Simulation summary

Q: What does DFT-HSE06 give for $\mathrm{Ta_{i}}$ migration in zinc selenide (q = +2, unpaired electrons: 3) (remark: If the spin changes on the way, to 1 unpaired electrons, the barrier in r2SCAN could be as low as 1.30 eV)?
A: The barrier to long-range migration in three dimensions is 1.85 eV.

Task: estimate the DFT-r2SCAN result for K$_{2}$MoO$_{10}$U$_{2}$ (P2$_{1}$/c, no. 14).
Answer: shortest Mo–O bond length 1.74 Å, shortest U–O bond length 1.82 Å and shortest K–O bond length 2.73 Å

Q: What does DFT-HSE06 give for C$_{15}$H$_{13}$FN$_{2}$O$_{3}$ (P$\bar{1}$, no. 2)?
A: The calculated E$_{g}$ is 4.0 eV.

Q: What does r2SCAN+U give for Sr2GaWO6 (P21/c)?
A: The electron effective mass for density of states calculations is 2.9 m_e, the electron effective density of states (Nc) at 300 K is 1.2e+20 cm^-3, the E(next same-spin CB) − E(lowest CB) is 0.00 eV, the E$_{CBM}$(opposite spin) − E$_{CBM}$ is 0.49 eV, the effective hole mass is 6.0 m_e and the DOS effective mass m*$_{DOS}$ (holes) is 5.1 m_e.

Task: estimate the DFT-HSE06 result for the $\mathrm{C_{O}}$ defect in AlO$_{3}$Si (P$\bar{3}$1m, no. 162).
Answer: charge-state transition level (-1/-2) referenced to the VBM 4.85 eV and charge-state transition level (-1/-2) under the CBM 1.96 eV

Q: What does r2SCAN+rVV10 give for C9H5N (P-1)?
A: The harmonic mean of the directional hole effective masses is 3.091 m_e.

Q: What does r2SCAN+rVV10 with HSE06 band edges give for the $\mathrm{Co_{Sc}}$ defect in CuS$_{5}$Sb$_{2}$Sc (Cmc2$_{1}$, no. 36) (in the growth that favours it most)?
A: The formation energy in the +1 charge state with the Fermi level at the valence band maximum is 0.83 eV, the formation energy in the 0 charge state with the Fermi level at the valence band maximum is 1.11 eV, the formation energy in the -1 charge state with the Fermi level at the valence band maximum is 1.77 eV and the formation energy in the -2 charge state with the Fermi level at the valence band maximum is 3.30 eV.

Q: What does DFT-r2SCAN give for Ta$_{0.54}$Al$_{0.29}$Bi$_{0.09}$Ti$_{0.08}$O$_{2.08}$ glass (remark: a learned potential made the glass)?
A: The static dielectric constant is 15.580.